Computed values

Calculations on InAl3Sb4 in I-42m with r2SCAN yield a unit cell volume of 492.0 Å³ and a number of atoms in the cell of 16.